Computed values

Task: estimate the PBEsol+U result for beta-CrPO4 (Cmcm).
Answer: ε_s 8

Task: estimate the DFT-PBEsol result for half-Heusler HfRhSb.
Answer: ε_s 22

Task: estimate the r²SCAN and PBEsol+U result for Ba2Ag2CoO2Se2 (I4/mmm).
Answer: ε_s 20

Task: estimate the DFT-r2SCAN result for the barium bismuth gallium oxide BaBiGaO4 (P2_1/m).
Answer: ε_s 14